With r2SCAN+rVV10 with HSE06 band edges, we obtain for I41/amd MoB(001) on Fm-3m CaO(100) (remark: this method failed a lab check: a barrier's change between two metals on one substrate) an electron barrier of 2.56 eV and a hole barrier of 2.75 eV.
Calculations on F-43m boron arsenide (110) contacted by R-3c nickel carbide (01-12) with r2SCAN+rVV10 with HSE06 band edges (remark: this method failed a lab check: a barrier's change between two metals on one substrate) yield an electron barrier of 1.36 eV and a hole barrier of 0.394 eV.
With r2SCAN+rVV10 with HSE06 band edges, we obtain for cobalt(0001) in contact with calcium tungstate (001) an electron barrier of 1.38 eV.
With r2SCAN+rVV10 with HSE06 band edges, we obtain for F-43m copper(I) iodide (110) contacted by Fm-3m aluminum(110) (remark: this method failed a lab check: a barrier's change between two metals on one substrate) an electron barrier of 1.86 eV and a hole barrier of 0.695 eV.
With r2SCAN+rVV10 with HSE06 band edges, we obtain for P42/mnm tin dioxide (101) contacted by P42/mnm molybdenum dioxide (101) (remark: this method failed a lab check: a barrier's change between two metals on one substrate) an electron barrier of -0.183 eV and a hole barrier of 3.04 eV.
With r2SCAN with HSE06 band edges, we obtain for the tantalum/zinc selenide (110) interface (remark: this method failed a lab check: a barrier's change between two contacts on one III–V crystal; this method failed a lab check: a barrier's change between two nitrides or other such compounds on Si or Ge) an electron barrier of 0.673 eV and a hole barrier of 1.62 eV.
Calculations on the ZrIr2/H-terminated diamond(110) interface with r2SCAN with HSE06 band edges (remark: this method failed its lab check) yield an electron barrier of 4.44 eV and a hole barrier of 0.86 eV.
With r2SCAN with HSE06 band edges, we obtain for the TiNi2Ga/diamond(001) interface (remark: this method failed its lab check) an electron barrier of 4.00 eV and a hole barrier of 1.29 eV.
Calculations on single-layer WSSe (Se side down)/nickel monoaluminide (110) with r2SCAN+rVV10 with HSE06 band edges (remark: this method failed a lab check: a barrier's change between two contacts, against spectra) yield an electron barrier of 1.398 eV and a hole barrier of 0.532 eV.
With r2SCAN with HSE06 band edges, we obtain for the Zr3Au/silicon(111) interface (remark: this method failed its lab check) an electron barrier of 0.41 eV and a hole barrier of 0.71 eV.
With r2SCAN+rVV10 with HSE06 band edges, we obtain for F-43m HfPdSn(110) contacted by P-3m1 titanium diselenide (0001) (remark: this method failed a lab check: a barrier's change between two metals on one substrate) an electron barrier of 0.124 eV and a hole barrier of 0.456 eV.
Calculations on the barium monosilicide/silicon(111) interface, with segregated S with r2SCAN with HSE06 band edges (remark: this method failed its lab check) yield an electron barrier of 0.64 eV and a hole barrier of 0.48 eV.
Calculations on I4/mmm lanthanum oxytelluride (101) contacted by Fm-3m silver(100), fit 3 with r2SCAN+rVV10 with HSE06 band edges (remark: this method failed a lab check: a barrier's change between two metals on one substrate) yield an electron barrier of 1.93 eV and a hole barrier of 0.691 eV.
Calculations on the zirconium digermanide/germanium(001) interface with r2SCAN with HSE06 band edges yield an electron barrier of 0.49 eV and a hole barrier of 0.17 eV.
With r2SCAN with HSE06 band edges, we obtain for the tantalum diboride/InGaAs2(110) interface (remark: this method failed a lab check: a barrier's change between two contacts on one III–V crystal; this method failed a lab check: a barrier's change between two nitrides or other such compounds on Si or Ge) an electron barrier of -0.318 eV and a hole barrier of 0.837 eV.
Calculations on Fm-3m rubidium oxide (111) contacted by I41/amd tin(110) with r2SCAN+rVV10 with HSE06 band edges (remark: this method failed a lab check: a barrier's change between two metals on one substrate) yield an electron barrier of 2.02 eV and a hole barrier of 0.72 eV.
Calculations on the erbium monosilicide/α-Ga2O3(0001) interface with r2SCAN with HSE06 band edges (remark: this method failed its lab check; 4f levels left out) yield an electron barrier of 0.05 eV and a hole barrier of 4.58 eV.
Calculations on the phosphorus pentoxide/single-layer tungsten diselenide interface with r2SCAN with hybrid band edges (remark: a learned potential made the glass; this method failed its lab check) yield an electron barrier of 1.637 eV and a hole barrier of 5.508 eV.
Calculations on Cu on CdS(0001) with r2SCAN with HSE06 band edges (remark: this method failed a lab check: a barrier's change between two contacts on one III–V crystal; this method failed a lab check: a barrier's change between two nitrides or other such compounds on Si or Ge) yield an electron barrier of 0.361 eV and a hole barrier of 1.80 eV. When Cu on CdS is measured, the Schottky barrier for electrons is 0.5 eV (300 K, n-type; average where reported values spread).
Calculations on the titanium nitride/CdZnTe2(110) interface with r2SCAN with HSE06 band edges (remark: this method failed a lab check: a barrier's change between two contacts on one III–V crystal; this method failed a lab check: a barrier's change between two nitrides or other such compounds on Si or Ge) yield an electron barrier of 0.445 eV and a hole barrier of 1.03 eV.
With r2SCAN+rVV10 with HSE06 band edges, we obtain for R-3 ZnPdF6(01-12) contacted by P63/mmc zinc(10-10) (remark: this method failed a lab check: a barrier's change between two metals on one substrate) an electron barrier of 0.63 eV and a hole barrier of 3.27 eV.
Calculations on single-layer platinum disulfide/palladium(110) with r2SCAN+rVV10 with HSE06 band edges (remark: this method failed a lab check: a barrier's change between two contacts, against spectra) yield an electron barrier of 1.208 eV and a hole barrier of 1.442 eV.
Calculations on niobium(110) in contact with baddeleyite-type zirconia(111) with r2SCAN+rVV10 with HSE06 band edges yield an electron barrier of 1.11 eV.
With r2SCAN with HSE06 band edges, we obtain for the yttrium/AlGaSb2(001) interface (remark: this method failed a lab check: a barrier's change between two contacts on one III–V crystal; this method failed a lab check: a barrier's change between two nitrides or other such compounds on Si or Ge) an electron barrier of 0.20 eV and a hole barrier of 0.65 eV.